First-principles data

Within SOGGA, AgZn5 in P4/mmm is found to have a formation energy of 0.00 eV atom⁻¹.
orthorhombic Fr2LiVS4 in Fddd was studied in r²SCAN+rVV10, where its formation energy equals -1.39 eV atom⁻¹.